Compound, Space group, Case, Theory, Result
Ba2GeS4, "Pnma, no. 62", "(010) surface plane, outermost layer S, subsurface Ba2GeS2", r²SCAN+rVV10, position of filled surface states above the valence band edge 0.16 eV; azimuthally averaged tensile surface stress 0.0 N/m
Ba2CaTe3, P-3m1, "(10-11) surface, ending in half a plane of Te over Ba, Te and Ca", r²SCAN+rVV10, position of filled surface states above the valence band edge 0.18 eV; azimuthally averaged tensile surface stress 0.2 N/m
MgZnMnF6, "P-31c, no. 163", "(10-10) surface plane, outermost layer ZnF2 (out of MgZnF4), subsurface MgF2 (out of MgZnF4) and Mn2F4", r²SCAN+U, position of filled surface states above the valence band edge 0.12 eV; energy of the lowest unoccupied surface state below the CBM 0.20 eV; azimuthally averaged tensile surface stress -0.1 N/m
LiB13C2, "Imma, no. 74", "(010) surface plane, outermost layer half a plane of LiB, subsurface B", r2SCAN, position of filled surface states above the valence band edge 1.60 eV; energy of the lowest unoccupied surface state below the CBM 0.93 eV; azimuthally averaged tensile surface stress 1.0 N/m
LaY7O12, "C2/c, no. 15", "(011) surface plane, outermost layer 3 O, subsurface 6 O", r2SCAN, position of filled surface states above the valence band edge 0.47 eV; energy of the lowest unoccupied surface state below the CBM 0.60 eV; azimuthally averaged tensile surface stress 0.8 N/m
barium monoferrite (BaFe2S4), I4/m, "(100) surface, ending in S over S and BaFe2", r2SCAN, position of filled surface states above the valence band edge 0.14 eV; azimuthally averaged tensile surface stress 0.9 N/m
LiNbF6, R-3, "(01-12) surface, ending in F over 2 F", r2SCAN, position of filled surface states above the valence band edge 0.18 eV; azimuthally averaged tensile surface stress 0.1 N/m
yavapaiite-type SrGe(PO4)2, "C2/m, no. 12", "(11-2) surface plane, outermost layer O, subsurface O and 2 O", r2SCAN, position of filled surface states above the valence band edge 0.56 eV; energy of the lowest unoccupied surface state below the CBM 0.29 eV; azimuthally averaged tensile surface stress 1.5 N/m